Calculated properties

| Formula | Space group | Case | Theory | Remark | Result |
|---|---|---|---|---|---|
| Y₃Sc₃IrSi₂ | P-62m, hexagonal | - | r2SCAN | - | total spin moment (SOC included) 1.25 μB per formula unit |
| La6Sn2ON | Fm-3m | - | r²SCAN+rVV10 | - | orbital-resolved DOS at E_F for La 5d (eV⁻¹ per La atom) 0.95; orbital-resolved DOS at E_F for La 4f (eV⁻¹ per La atom) 0.17; orbital-resolved DOS at E_F for Sn 5s (eV⁻¹ per Sn atom) 0.012; orbital-resolved DOS at E_F for Sn 5p (eV⁻¹ per Sn atom) 0.28; orbital-resolved DOS at E_F for O 2p (eV⁻¹ per O atom) 0.046; orbital-resolved DOS at E_F for N 2p (eV⁻¹ per N atom) 0.063 |
| C₆H₄Cu₂N₄S₂ | P2₁/c, monoclinic | hole-type charge carriers | r²SCAN + spin-orbit coupling | The undoped crystal's own electrons and holes change the coefficient by 10 μV/K or more up to 10¹⁹ per cm³ at 900 K, and the second set's often at heavier doping and lower temperature too. Those values hang on the gap, and on giving electrons and holes the same relaxation time. r2SCAN usually makes a gap too narrow. HSE06 gives these bands a gap of 2.05 eV | S at carrier concentration 1e+18 cm⁻³ and T = 300 K 640 μV K⁻¹; S at carrier concentration 1e+19 cm⁻³ and T = 300 K 443 μV K⁻¹; S at carrier concentration 1e+20 cm⁻³ and T = 300 K 253 μV K⁻¹; S at carrier concentration 1e+21 cm⁻³ and T = 300 K 101 μV K⁻¹ |
| cubic Sr₃SnO(100)/orthorhombic GeSe(001) | - | - | r²SCAN+rVV10 | this method failed a lab check: work of separation | work of separation 1.58 J/m^2 |